Simulation summary

According to r2SCAN, Na2CdCl4 (Pbam) has a conventional cell volume of 329.7 Å³ and a number of formula units Z of 2.